Simulation summary

Calculations on Y3MnAl3SiGe [P-6] with GGA-PBEsol yield a volume of the conventional unit cell of 169.8 Å³ and a number of formula units Z of 1.

Calculations on Au2 Ba1 Sb2 [P2_1/m] with LDA yield a unit cell volume (10 atoms) of 256.2 Å³.

With MACE-MPA-0 (machine-learned potential), we obtain for Sc1 Zr3 [Pm-3m] a unit cell volume (4 atoms) of 92.57 Å³.

Calculations on Cl6 In1 Li1 Sn2 [R3] with r²SCAN+rVV10 yield a unit-cell volume (hexagonal axes) of 849.9 Å³, a number of formula units Z of 3 and a volume per atom of 28.33 Å³.

With PBE0, we obtain for In1 Te1 [Fm-3m] a conventional cell volume (8 atoms) of 240.3 Å³ and a volume per atom of 30.04 Å³.

With r²SCAN, we obtain for MoNiRu [P21/m] a cell volume V (Z = 2) of 79.08 Å³.

Calculations on K1 O1 [Cmce] with GGA-PBEsol yield a cell volume V (16 atoms) of 297.6 Å³.

With BEEF-vdW, we obtain for Ge1 Ru6 Si2 [P-6] a cell volume (Z = 1) of 126.5 Å³.

With r²SCAN, we obtain for ordered Si0.5Ge0.5 [P4_122] a cell volume (8 atoms) of 171.6 Å³.

Calculations on Br2 Se3 Zn4 [I-4m2] with r²SCAN+rVV10 yield a unit cell volume (Z = 2) of 440.5 Å³.

With PET-OMat-S (machine-learned potential), we obtain for Al1 Ni1 Tc1 Ti1 [F-43m] a volume of the conventional unit cell (16 atoms) of 218.1 Å³.

With r²SCAN, we obtain for Co1 Ni2 Si3 Ti3 [P3m1] a unit cell volume (Z = 1) of 129.9 Å³.

With r²SCAN, we obtain for ordered ZrAuIn0.5Al0.5 [Pm] a volume of the conventional unit cell of 519.4 Å³, a number of atoms in the cell of 24 and a volume per atom of 21.64 Å³.

Calculations on Al1 B1 N1 Sb1 [P-6m2] with revPBE+D3(BJ) yield a unit cell volume of 67.12 Å³ and a number of formula units Z of 1.

Calculations on Au1 Mo2 [P-3m1] with GGA-PBE yield a unit-cell volume of 99.17 Å³ and a number of atoms in the cell of 6.

With AM05, we obtain for rock-salt TaC [Fm-3m] a unit cell volume (Z = 4) of 87.37 Å³.

Calculations on B6 Np1 Re1 U1 [Pbam] with r²SCAN yield a unit-cell volume (Z = 4) of 389.2 Å³.

Calculations on Cu1 F2 Na1 [R-3m] with mBEEF yield a unit-cell volume (hexagonal axes, 12 atoms) of 172.6 Å³.

With r²SCAN, we obtain for P4 Si1 Sn1 Zn2 [I-4] a conventional cell volume of 331.2 Å³ and a number of formula units Z of 2.

With revPBE, we obtain for rutile TiO2 [P4_2/mnm] a unit cell volume of 64.99 Å³ and a number of atoms in the cell of 6.

With r²SCAN, we obtain for CeSb5 [C2/m] a unit cell volume of 342.2 Å³ and a number of formula units Z of 2.

Calculations on MgCdGe2N4 [Pc] with HSE06+D3 yield a cell volume (16 atoms) of 193.1 Å³.

Calculations on ordered Mg2Ge0.5Si0.5O4 [P3m1] with MACE-MPA-0 (machine-learned potential) yield a volume of the conventional unit cell (14 atoms) of 155.6 Å³.

With GGA-PBEsol, we obtain for Cd2 Mn1 Te4 Zn1 [Cm] a volume of the conventional unit cell of 504.6 Å³, a number of formula units Z of 2 and a volume per atom of 31.54 Å³.

With LDA, we obtain for Al2 Mg1 S2 Se2 [C2] a unit cell volume (14 atoms) of 312.6 Å³ and a volume per atom of 22.33 Å³.

With r²SCAN+U, we obtain for La3 Ni2 O8 Ra1 [Amm2] a unit cell volume of 389.8 Å³ and a number of atoms in the cell of 28.

Calculations on Ag3 Cl6 Ru1 [P-1] with r²SCAN+rVV10 yield a cell volume (10 atoms) of 217.0 Å³.

Calculations on CaAu2In [Fm-3m] with r²SCAN-L yield a cell volume of 348.9 Å³, a number of atoms in the cell of 16 and a volume per atom of 21.81 Å³.

With r²SCAN, we obtain for Ag1 Ti6 Zn2 [I4/mmm] a unit cell volume (Z = 2) of 295.4 Å³.

Calculations on Ge1 Se2 [I-42d] with GGA-PBEsol yield a cell volume of 320.0 Å³ and a number of atoms in the cell of 12.

With r²SCAN, we obtain for KOs2S6 [Fd-3m] a volume of the conventional unit cell (Z = 8) of 1710 Å³.

With r²SCAN, we obtain for Hg6 Te7 Zn1 [R3m] a conventional cell volume (hexagonal axes) of 1451 Å³, a number of formula units Z of 3 and a volume per atom of 34.56 Å³.